Simulation summary

With HSE06, we obtain for trigonal Ag1 Sc1 Se2 (P-3m1) a ΔE_f of -1.3 eV per atom.